Q: What does r²SCAN give for cubic CaFe4Sb12 (Im-3, No. 204)?
A: The unit-cell volume is 779.6 Å³ and the number of atoms in the cell is 34.

Q: What does vdW-DF-cx give for SnSc2Te4 (I-4m2)?
A: The unit cell volume (14 atoms) is 429.8 Å³ and the volume per atom is 30.70 Å³.

Q: What does PET-MAD-S 1.6 (machine-learned potential) give for rhombohedral PtPd2Ge4 (R-3m, No. 166)?
A: The cell volume V (hexagonal axes, Z = 3) is 368.0 Å³ and the volume per atom is 17.52 Å³.

Task: estimate the PET-OMat-S (machine-learned potential) result for tetragonal LaCu2Ge2 (I4/mmm, No. 139).
Answer: conventional cell volume (10 atoms) 182.9 Å³

Task: estimate the GGA-PBEsol result for monoclinic ordered Mg0.5Zn0.5O (Cm, No. 8).
Answer: cell volume V (16 atoms) 189.6 Å³

Task: estimate the r2SCAN+rVV10 result for rhombohedral Gd2CBr (R-3m, No. 166).
Answer: unit-cell volume (hexagonal axes) 255.4 Å³ and number of formula units Z 3

Task: estimate the r²SCAN result for tetragonal Cs2ZrF4Cl2 (P4/mmm, No. 123).
Answer: volume of the conventional unit cell (9 atoms) 229.9 Å³ and volume per atom 25.54 Å³

Task: estimate the r2SCAN+U result for LuMoO4 (C2/c).
Answer: cell volume (24 atoms) 281.8 Å³